With r2SCAN + SOC, we obtain for AlInO2 [R-3m] (remark: The undoped crystal's own electrons and holes change the coefficient by 10 μV/K or more up to 10¹⁸ per cm³ at 300 K, up to 10¹⁹ at 600 K and up to 10¹⁹ at 900 K, and the second set's often at heavier doping and lower temperature too. Those values hang on the gap, and on giving electrons and holes the same relaxation time. r2SCAN usually makes a gap too narrow. HSE06 gives these bands a gap of 0.38 eV) a thermoelectric power of the undoped crystal at 300 K of 327 μV/K, a thermoelectric power of the undoped crystal at 600 K of 156 μV/K and a thermoelectric power of the undoped crystal at 900 K of 92 μV/K.
With DFT (r2SCAN), we obtain for BaZn3 [P6_3/mmc] a free-carrier plasma energy without interband screening of 3.51 eV, a minimum unscreened plasma energy over polarizations of 1.55 eV, a lowest volume plasmon energy E_p of 9.09 eV, a solar absorptivity of the opaque material of 42 %, a daylight transmittance of a 10 nm film of 20 % and a width of the photon-energy range with hyperbolic dispersion of 0.15 eV.
With DFT (r2SCAN), we obtain for AlAu2Cu4 [Cmmm] an elastic tensor component C11 of 191 GPa, an elastic tensor component C12 of 119 GPa, an elastic tensor component C13 of 129 GPa, an elastic tensor component C22 of 223 GPa, an elastic tensor component C23 of 111 GPa and an elastic tensor component C33 of 140 GPa.
Calculations on FK3MoO4 [Pnma] with DFT (r2SCAN) yield a theoretical band gap of 5.15 eV.
Calculations on MnTe2Zr6 [P-62m] with DFT (r2SCAN) yield an elastic tensor component C11 of 183 GPa, an elastic tensor component C12 of 90.9 GPa, an elastic tensor component C13 of 78.1 GPa, an elastic tensor component C33 of 136 GPa and an elastic tensor component C44 of 70.3 GPa.
Calculations on CoU6 [I4/mcm] with DFT (r2SCAN) yield a formation energy of 0.00 eV atom⁻¹.
Calculations on C12H14O2S [P-1] with r2SCAN+rVV10 yield a bulk modulus divided by modulus of rigidity of 1.96, a longitudinal sound velocity of 3.90 km s⁻¹, a v_t of 2.15 km s⁻¹, an average sound velocity of 2.40 km s⁻¹, a Debye temperature of 345 K and a minimal lattice thermal conductivity (k_min) of 1.1 W/m-K.
With Hartree-Fock+SOC, we obtain for CdZnSn2Sb4 [I-4] (at 4.5 GPa) an atomic volume of 32.4 Å^3/atom.